In the lab, CdS (P63mc) at ambient pressure shows an electron mass of 0.2 m_e (at Γ). CdS (R3m, #160) (at 6 GPa) was studied in HSE06 hybrid DFT, where its electron effective mass equals 0.18 electron masses.

C28H32MnN10O8 (P-1) was studied in r2SCAN+rVV10, where its electron effective mass equals 24.00 electron masses.

AuGaS₂ (P4₂/m, #84) was studied in mBJ, where its electron effective mass equals 1.51 electron masses.

AgSbS₁₆F₆ (C2/c, #15) (at 1.5 GPa) was studied in DFT-LDA, where its electron effective mass equals 3.15 electron masses.

RbTlSe (R3m, #160) was studied in r2SCAN+D3(BJ)-ATM, where its electron effective mass equals 0.44 electron masses.

Within r2SCAN meta-GGA, Cs₄AmO₆ (R3̄c, #167) is found to have an electron effective mass of 20.00 electron masses.

Within r2SCAN+rVV10, Si₂H₆S (Pbcn, #60) is found to have an electron effective mass of 1.10 electron masses.

Within r2SCAN meta-GGA, dolomite-type SrMg(CO₃)₂ is found to have an electron effective mass of 1.50 electron masses.

Sr₅(BO₃)₃F (Pnma, #62) was studied in r2SCAN meta-GGA, where its electron effective mass equals 0.55 electron masses.

Within r2SCAN+rVV10, CuGaI₃Cl (P1, #1) is found to have an electron effective mass of 0.97 electron masses.

Within DFT-LDA, C₂H₈ClNOGe (P1̄, #2) (at 4.5 GPa) is found to have an electron effective mass of 1.17 electron masses.

Within rVV10, C8H20Cu2I2N4S4 (P-1) (at 2 GPa) (remark: doubtful) is found to have an electron effective mass of 4.63 electron masses.

Within r2SCAN+rVV10, Rb₂OSeCl₄ (Cmcm, #63) is found to have an electron effective mass of 1.60 electron masses.

ScGe₂NbO₈ (I4̄m2, #119) was studied in r2SCAN meta-GGA, where its electron effective mass equals 1.88 electron masses.

RaPa₂S₆ (P3̄1m, #162) was studied in r2SCAN+rVV10, where its electron effective mass equals 7.80 electron masses.

Sr₃Sm₂UN₆ (C2/m, #12) was studied in r2SCAN meta-GGA, where its electron effective mass equals 2.20 electron masses.

Within r2SCAN+rVV10, C11H11NO6 (P-1) is found to have an electron effective mass of 8.90 electron masses.

Within r2SCAN+rVV10, MgSbS₂Br (C2/m, #12) is found to have an electron effective mass of 0.48 electron masses.

V₂O₃F (Cmcm, #63) was studied in r2SCAN+U, where its electron effective mass equals 1.80 electron masses.

Within r2SCAN meta-GGA, Cs₃TlTe₂O₈ (P3̄m1, #164) is found to have an electron effective mass of 0.74 electron masses.

AcZrRuO₆ (P312, #149) was studied in r2SCAN meta-GGA, where its electron effective mass equals 8.60 electron masses.

AcLaTl₂Se₄ (P2/m, #10) was studied in DFT (PBEsol), where its electron effective mass equals 0.90 electron masses.

C₁₃H₁₀N₄O₅ (C2, #5) (biaxial ε_∥ = +1.5%, (010) plane) was studied in HISS, where its electron effective mass equals 3.52 electron masses.

Lu2CCl2 (R-3m) was studied in r2SCAN+D3(BJ), where its electron effective mass equals 0.49 electron masses.